Computed values

Calculations on CdHg₄S₃Te₂ in R3m with DFT-PBEsol yield a unit cell volume (hexagonal axes) of 862.2 Å³ and a number of formula units Z of 3.
With DFT-r2SCAN, we obtain for LiZnN in F-43m a unit-cell volume of 115.4 Å³ and a number of atoms in the cell of 12.
Calculations on NiAs-type NbS in P63/mmc with HISS yield a volume of the conventional unit cell of 60.71 Å³ and a number of atoms in the cell of 4.
With r2SCAN+U, we obtain for Ruddlesden–Popper SrTb₂Fe₂O₇ a conventional cell volume of 592.8 Å³, a number of atoms in the cell of 48 and a volume per atom of 12.35 Å³.
With DFT-r2SCAN, we obtain for SnSe in I4/m a cell volume V of 545.6 Å³ and a number of atoms in the cell of 16.
Calculations on BiCl₃ in Pm3̄m with DFT-PBEsol yield a volume of the unit cell (4 atoms) of 154.2 Å³.
Calculations on Ta₂Mo₂WCrN₆ in Cm with DFT-r2SCAN yield a cell volume (Z = 2) of 240.6 Å³.
With DFT-HSE06, we obtain for La2PtSi2Ge in Pmm2 a unit cell volume of 133.4 Å³ and a number of atoms in the cell of 6.
Calculations on SrHoNiH₅ in P2₁/c with DFT-r2SCAN yield a unit cell volume of 389.1 Å³, a number of formula units Z of 4 and a volume per atom of 12.16 Å³.
With PBE+D4, we obtain for KAgO in I4/mmm a unit cell volume of 536.5 Å³ and a number of formula units Z of 8.
Calculations on SrCuSn₂Si in I4mm with DFT-PBEsol yield a cell volume V of 224.2 Å³ and a number of formula units Z of 2.
With DFT-HSE06, we obtain for SrGa₂S₄ in I422 (remark: doubtful: two programs disagree under PBEsol) a cell volume (14 atoms) of 335.4 Å³.
Calculations on Sn₂ZnSeTe₂ in P3m1 with AM05 yield a unit cell volume (Z = 1) of 164.2 Å³ and a volume per atom of 27.37 Å³.
With DFT-r2SCAN, we obtain for LiMgHg in P6₃/mmc a cell volume of 112.8 Å³ and a number of formula units Z of 2.
With r2SCAN+D3(BJ), we obtain for Hf₂ZrO in Cc a cell volume V (16 atoms) of 275.5 Å³.
Calculations on Mg8SiSn3 in Pm-3m with r2SCAN+D3(BJ)-ATM+SOC yield a unit cell volume of 290.5 Å³ and a number of atoms in the cell of 12.